PET-OMAD-S+D3(BJ) (machine-learned potential) run on C3S2 (Cmce), at 2 GPa (remark: doubtful: it relaxed to a cell whose proportions differ from the given one's by over 8%) finished: lowest zone-center optical phonon frequency (negative if imaginary) = 49.53 cm^-1